First-principles data

Q: What does r2SCAN with the gap of HSE06, with independent particles give for BeSbAs [P41212]?
A: The n_max at 1550 nm is 3.30.